Task: estimate the DFT-PBEsol result for scheelite WCaO4 (ε_[001] = -1%, uniaxial).
Answer: static dielectric constant 12
Measurements on unstrained WCaO4 (I41/a) find a static permittivity of 10 (ceramic, microwave frequency, sintered 1150 C).

Q: What does DFT-r2SCAN give for Ga2Te5 (I4/m) (+1.2% uniaxial strain along [001])?
A: The static dielectric constant is 22.